Crystal; Symmetry; System; Functional; Result
orthorhombic Na₂AuBi; Cmcm; -; PET-OMAD, quasi-harmonic to first order, at constant pressure (on a structure that the potential relaxed and DFT didn't); MLIP-predicted specific heat at constant pressure at 300 K 103.6 J/(mol K)
NaFe2Al6Si3; P6/mmm; element: Si; PBEsol, harmonic, at constant volume; PBEsol harmonic phonon heat capacity C_V at 298 K 262 J/(mol K)
RuPd3Al4; Im-3m; -; a learned potential, quasi-harmonic to first order, at constant pressure, on a structure that the potential relaxed and DFT didn't; MLIP-predicted specific heat at constant pressure at 300 K 185.6 J/(mol K)
chalcopyrite CuAlS₂; I4̄2d; -; DFT-PBEsol; "lowest zone-center optical phonon frequency (negative if imaginary) 81.64 1/cm; average linear CTE at 300 K 6.149 ×10⁻⁶ K⁻¹; heat-capacity-weighted average of the mode Grüneisen parameters at 300 K 0.844; Cp (300 K) 86.84 J/(mol K); entropy at 298.15 K 107.00 J/(mol K)"